Compound & Space group & Method & Result \\
\hline
triclinic cupric tungstate & No. 2 & r²SCAN+rVV10 & volume of the unit cell 130.9 Å³; number of atoms in the cell 12; volume per atom 10.91 Å³ \\
Sn2BaO5 & No. 12 & rigid-ion Morse (force field) & unit cell volume 707.8 Å³; number of formula units Z 6 \\